At the r²SCAN with HSE06 band edges level, a Li-on-Pt antisite in Li2Pt(IO3)6 (space group P3, #143) (at the chemical potentials of the host's decomposition phases) (remark: further charges may be stable) shows a defect formation energy E^f for a mid-gap Fermi level of 1.38 eV.

According to r²SCAN+rVV10, C4H12Cl4FeP (space group P63mc, #186) has a normalized first moment of the occupied H 1s projected density of states about the VBM of -4.98 eV, a Cl 3p orbital occupancy per atom of 5.6 and a normalized first moment of the occupied Cl 3p projected density of states about the VBM of -1.41 eV.

According to r2SCAN meta-GGA, a (100) slab of NaGdO2 (space group I41/amd, #141) (NaGdO2 termination above NaGdO2) has a surface energy γ of 0.78 J/m².

According to r2SCAN meta-GGA, ZrTiAsP (space group P-6m2, #187) has an abs(CQ) for Ti of 10.8 MHz, a highest pure quadrupole resonance frequency of titanium of 2.31 MHz, a P-site Vzz of 0.95 ×10²¹ V/m² and an EFG asymmetry parameter η at the P site of 0.00.